- monoclinic BeRb4Br6 (Cm, #8): r2SCAN+rVV10 shifted to the HSE06 gap long-wavelength refractive index 1.66, high-frequency dielectric constant 2.75, refractive index at 589 nm 1.68, birefringence in the long-wavelength limit 0.011, birefringence at 589 nm 0.012, Abbe number Vd 38
- Tl2Co(H2P2O7)2·2H2O (P-1): r2SCAN+U shifted to the HSE06 gap long-wavelength refractive index 1.64, high-frequency dielectric constant 2.68, refractive index at 589 nm 1.65, birefringence in the long-wavelength limit 0.034, birefringence at 589 nm 0.034, Abbe number Vd 53
- trigonal NpScMgO6 (P-31c, #163): r2SCAN shifted to the HSE06 gap long-wavelength refractive index 2.21, high-frequency dielectric constant 4.87, refractive index at 589 nm 2.30, birefringence in the long-wavelength limit 0.095, birefringence at 589 nm 0.103, Abbe number Vd 15
- triclinic H3O5Tc (P1, #1): r2SCAN+rVV10 shifted to the HSE06 gap long-wavelength refractive index 1.96, high-frequency dielectric constant 3.84, refractive index at 589 nm 2.02, birefringence in the long-wavelength limit 0.045, birefringence at 589 nm 0.050, Abbe number Vd 21
- trigonal Mg2AtBr3 (P-3m1, #164): r2SCAN shifted to the HSE06 gap + SOC long-wavelength refractive index 1.95, high-frequency dielectric constant 3.80, refractive index at 589 nm 2.00, birefringence in the long-wavelength limit 0.020, birefringence at 589 nm 0.023, Abbe number Vd 25
- TlPbGaS3 (Cmcm): r2SCAN shifted to the HSE06 gap + SOC long-wavelength refractive index 2.89, high-frequency dielectric constant 8.37, refractive index at 589 nm 3.40, birefringence in the long-wavelength limit 0.149, birefringence at 589 nm 0.148, direct absorption onset at α = 1 μm⁻¹ 1.66 eV
- monoclinic In2MnBiS6 (P2_1/m, #11): r2SCAN+rVV10 shifted to the HSE06 gap long-wavelength refractive index 2.84, high-frequency dielectric constant 8.06, refractive index at 589 nm 2.98, birefringence in the long-wavelength limit 0.235, birefringence at 589 nm 0.306, direct absorption onset at α = 1 μm⁻¹ 1.35 eV
- monoclinic scandium sesquiselenide (C2/c, #15): r2SCAN shifted to the HSE06 gap long-wavelength refractive index 2.90, high-frequency dielectric constant 8.38, refractive index at 589 nm 3.49, birefringence in the long-wavelength limit 0.064, birefringence at 589 nm 0.146, direct absorption onset at α = 1 μm⁻¹ 2.03 eV